Calculated properties

## PdTeBrCl (P-1)
HSE06 results
computed bandgap: 1.48 eV

## Rb2CeNpS6 (Fm-3m, No. 225)
HSE06 results
computed bandgap: 0.80 eV